Calculated properties

Gd3NbO7 (P-1, #2) / r2SCAN / energy above hull 0.0 meV/atom / cohesive energy 7.05 eV/atom / density 7.43 g/cm³
O20V5W3 (P-1, #2) / r2SCAN+U / mean Bader charge (V) 2.25 e / mean Bader charge (W) 3.18 e / mean Bader charge (O) -1.04 e
LaTi(PO4)2 (C2), at 600 K / r2SCAN+U / frequency below which heat is carried in 100 nm grains (50%) 79 cm-1 / frequency below which heat is carried in 100 nm grains (90%) 463 cm-1
Ta2C (Fd-3m) / rMS-RPBEl / energy of formation -0.46 eV per atom [lab value: Ta2C (hexagonal): formation enthalpy -202.9 kJ/mol (298 K)]
AgSn3Se4 (I4/mmm) / r2SCAN+rVV10 / reflectance (450 nm) 61 % / reflectance (550 nm) 53 % / reflectance (633 nm) 53 % / reflectance (650 nm) 52 %
Cu2MgZn3 (Cmcm, #63) / r2SCAN / interband ε2 (3 eV) 7.5 / interband ε2 (5 eV) 3.8
BaO3Sn2 (C2/c, #15), substitutional K impurity at the Ba site / DD-RSH-CAM / transition level above valence band (0/-1) 0.04 eV / transition level below conduction band (0/-1) 2.07 eV
AuInPdZn (F-43m, #216) / r2SCAN / colour CIELAB (L*) 73 / colour CIELAB (a*) 7 / colour CIELAB (b*) -2 / colour CIELAB (C*) 7
AuCoTi2 (P2_1/m, #11) / PBEsol / volume 14.7 Å³ per atom
Ba2CaLi4P4Sr (C2/m, #12) / PBEsol / bulk modulus 46 GPa
A-type yttria (P-3m1, #164), substitutional Zr impurity at the Y site, in the growth that favours it most / r2SCAN with HSE06 band edges / formation energy with Fermi level in mid gap -0.63 eV
double perovskite CoIrLa2O6 / r2SCAN / site moments (Co) 2.61 μB / site moments (Ir) 0.43 μB
TlInSe2 (I-42d) / HSE06 / calculated band gap 2.37 eV [lab value: TlInSe2 (I4/mcm): band gap 1.1 eV]
Ga4HgP4Se (R3m, #160), self-trapped hole / r2SCAN (remark: no self-trapped carrier was found) / trapping energy 0.00 eV
(102) CdMg2S4Zn surface (I-42m, #121) / RPBE / adsorption energy of H by RPBE 1.37 eV
AlPdPtY (P6_3mc, #186) / r2SCAN / absorption of a small sphere in water (400 to 700 nm) 25 μm²/μm³ / absorption of a small sphere in water (700 to 1350 nm) 4.8 μm²/μm³
strontium gallium tantalate (Sr2GaTaO6) (I4/m, #87), at 300 K / r2SCAN / median speed (heat carriers) 2.9 km/s
BaZr0.75Bi0.25O3 (Pm-3m), random alloy / r2SCAN / mean nearest neighbour distances (Zr–O) 2.11 Å / mean nearest neighbour distances (Bi–O) 2.20 Å
In5Ga2 (P-1) / r2SCAN (remark: metallic, and in good metals electrons carry most of the heat) / bulk over shear modulus 4.01 / longitudinal sound speed 2.82 km/s / transverse sound speed 1.22 km/s / mean sound speed 1.38 km/s / Debye temperature 140 K / minimum lattice thermal conductivity 0.34 W/(m K)
Nb2NiS4Se2 (C2/m, #12), at 600 K / r2SCAN+rVV10 / lattice thermal conductivity 7.9 W/(m K) / isotopically pure lattice thermal conductivity 8.0 W/(m K) / lattice thermal conductivity in 100 nm grains 5.2 W/(m K) / lattice thermal diffusivity 3.9 mm²/s / isochoric heat capacity 2.03 MJ/(m³ K) / heat capacity weighted anharmonic linewidth percent of frequency 1.6
tetragonal zirconia (101) with a cubic NdMg2 (111) overlayer / r2SCAN+rVV10 with HSE06 band edges (remark: this method failed a lab check: a barrier's change between two metals on one substrate; 4f levels left out) / electron barrier 0.50 eV / hole barrier 5.19 eV
Li2MnS6Ti2 (C2/m, #12) / r2SCAN / effective density of valence states at 300 K 8.5e+19 per cm³ / distance to the next valence band of its spin 0.35 eV / distance to the valence top of the other spin 0.69 eV
GeSi7 (P-43m, #215) / r2SCAN / Frohlich mass (hole) 0.36 m_e / Frohlich mass (electron) 0.31 m_e
C9H15NO2 (P1, #1) / HSE06 / calculated band gap 5.25 eV